Computed values

[r2SCAN+U+rVV10] MnCu2Cs3Cl9 [P-3m1]: formation energy per atom = -1.6 eV/atom
[DD-RSH-CAM with spin-orbit coupling] Ca2HfO4 [C2/m]: calculated excess of the smallest direct bandgap over the fundamental bandgap at the DD-RSH-CAM level = 0.00 eV
[r2SCAN+rVV10] amorphous 57.1HfO2–25.4SiO2–5.8Al2O3–11.6MgO (mol%) (remark: a learned potential made the glass): dens. = 6.54 g/cm^3
[r2SCAN+rVV10] Zr6PdCl15 [Im-3m]: D(E_F) = 0.46 per eV per atom
[phonons at Γ and the response to a field (r2SCAN+rVV10)] ordered W0.875Mo0.125Te2 [P-6m2], temperature: 900, bands: hse06, carriers: electrons, doping: 19: total (electronic + ionic) dielectric constant passed to AMSET = 15.3, effective POP energy = 27 meV
[r2SCAN] Ir2YbSi2 [I4/mmm]: local magnetic moment on Yb = 0.26 Bohr magnetons
[r2SCAN+U+rVV10] CsCuMn2Cl8 [P-3]: formation energy per atom = -1.4 eV/atom
[r2SCAN] Ni4Ti2ZrSb4 [I-42m]: elastic modulus c11 = 218 GPa, elastic modulus c12 = 78.4 GPa, elastic modulus c13 = 76.6 GPa, elastic modulus c33 = 201 GPa, elastic modulus c44 = 66.0 GPa, elastic modulus c66 = 72.6 GPa
[r2SCAN] barite-type lead sulfate: formation energy per atom = -1.6 eV/atom [measured: formation enthalpy -919.94 kJ/mol (anglesite, 298 K)]
[HSE06] β-Ga2O3 [C2/m], In on Ga's site next to Mg on Ga's site: pairing energy for Fermi level at the host's own trapped hole's level (positive if bound) = 0.11 eV, pairing energy for Fermi level in the middle of the gap (positive if bound) = 0.00 eV, pairing energy for Fermi level at the conduction band minimum (positive if bound) = 0.00 eV, pairing energy for neutral pair from neutral constituents (positive if bound) = 0.01 eV
[PBEsol] Ca2SrBa3O6 [P-62m]: m_e* = 0.64 m₀
[r2SCAN] WMgTe3O12 [P2]: occupation n_2p per O atom = 4.9, barycentre of the filled part of the O 2p band referenced to the valence band edge E_v = -3.54 eV
[r2SCAN with HSE06 band edges] Al3Zr–a-HfO2 interface (remark: a learned potential made the glass; doubtful): hole Schottky barrier = 4.418 eV
[r2SCAN] CuRh2Mg [C2/m]: imaginary dielectric function ε_2 (interband only) at 3 eV = 11, imaginary dielectric function ε_2 (interband only) at 5 eV = 5.8
[PBEsol+SOC] TlCuPtMg [F-43m]: formation energy per atom = -0.2 eV/atom
[r2SCAN] BiHg3Li4 [I4/mmm]: Hg-5d N(E_F) per eV per Hg atom = 0.011, Bi-6s N(E_F) per eV per Bi atom = 0.017, Bi-6p N(E_F) per eV per Bi atom = 0.63
[r2SCAN+rVV10] Cr2SeSCl2 [Pmm2]: opposite-spin valence band edge below the VBM = 0.01 eV, CBM offset between the two spin channels = 1.19 eV
[r2SCAN] GaPd2Dy [Pnma]: Bader volume averaged over Dy sites = 16.4 Å3, Bader volume averaged over Pd sites = 20.8 Å3, Bader volume averaged over Ga sites = 14.3 Å3
[r2SCAN] InRh4La2Sb3 [P-4m2]: occupation n_5d per La atom = 2.1, occupied La 5d band centre relative to E_F = -2.42 eV, occupation n_4f per La atom = 0.2, occupied La 4f band centre relative to E_F = -1.78 eV, occupation n_4d per Rh atom = 8.5, occupied Rh 4d band centre relative to E_F = -2.54 eV
[PBEsol] Nb3Sb2 [R-3m], at 1 GPa: DOS within ~0.2 eV of E_F = 0.699 states/eV per atom
[rSCAN] Li2InAlSe4 [I-4]: m_e* = 0.29 m₀
[r2SCAN] MnCuSrSe3 [P21/m]: Sr-4d N(E_F) per eV per Sr atom = 0.14, Cu-3d N(E_F) per eV per Cu atom = 0.34, Mn-3d N(E_F) per eV per Mn atom = 0.49, Se-4p N(E_F) per eV per Se atom = 0.57
[r2SCAN] Al2Pt3Ce [P6/mmm], Ce 3d core level, reference: α-cerium, in space group 225: ΔBE (initial-state contribution) = -1.45 eV
[r2SCAN with spin–orbit coupling] D03 CoFe3: Co orbital magnetic moment (spin quantization axis along a) = 0.069 Bohr magnetons